When Sr3Pd3Si2 in Pnma, orthorhombic is calculated with r²SCAN, the ρλ product along the least favorable axis is 50.6 ×10⁻¹⁶ Ω m².

We ran r²SCAN on La2Rh4ZnGe3 in P-4m2, tetragonal and found that its ρλ product along the least favorable axis is 33.2 ×10⁻¹⁶ Ω m².

We ran r²SCAN on EuZnSn in Pnma, orthorhombic and found that its ρλ product along the least favorable axis is 64.0 ×10⁻¹⁶ Ω m² and its transport spin polarization Pt is 34 %.

We ran r²SCAN on LaCuAu4Al2 in R-3m and found that its ρλ product along the least favorable axis is 32.9 ×10⁻¹⁶ Ω m².